Calculated properties

InSb2S4Cl (C2/m) by r²SCAN+rVV10 → density of states effective mass of holes 2.0 m₀, effective DOS N<sub>v</sub> (T = 300 K) 7.3e+19 cm^-3, valence-band separation E<sub>v1</sub> − E<sub>v2</sub> 0.07 eV